YSn<sub>3</sub> in contact with ZnO (0001) by r²SCAN with HSE06 band edges (remark: this method failed its lab check) => electron barrier -0.04 eV, hole barrier 2.54 eV
Cd4HgS3Te2 (space group R3m) by r²SCAN+D4+SOC (remark: doubtful: it includes the strain energy of another functional's geometry) => energy of formation -0.57 eV/atom
SrCu<sub>2</sub>Al<sub>5</sub> (space group Immm, no. 71) by r2SCAN => permittivity at 633 nm (ε1) 8.4, permittivity at 633 nm (ε2) 32
Fe3Al2Si3O12 (space group Ia-3d) by PBE+U (remark: in its own antiferromagnetic order) => net moment 0.00 μB/atom
Ba<sub>2</sub>Sn<sub>3</sub>Ge<sub>2</sub> (space group C2/m, no. 12) by r2SCAN => electrons per atom (filled shells, Ge 4s) 1.5, band centre from the Fermi level (filled shells, Ge 4s) -8.66 eV, electrons per atom (filled shells, Ge 4p) 3.1, band centre from the Fermi level (filled shells, Ge 4p) -3.06 eV
SmRh (110) (Pm-3m)/MoO<sub>3</sub> (100) (Pnma) interface by r²SCAN+rVV10 => shortest distance across 2.04 Å, interface dipole -3.04 eV
Ti3Cu4Si4 (space group Immm) by r²SCAN + spin-orbit coupling => magnetic anisotropy constant 0.0077 MJ/m³, magnetic anisotropy energy 0.0024 meV per magnetic atom, spin magnetisation 0.10 T
AlSiO3 (space group P-31m), +0.5% biaxial strain in the (0001) plane by r²SCAN0 => calculated band gap 7.92 eV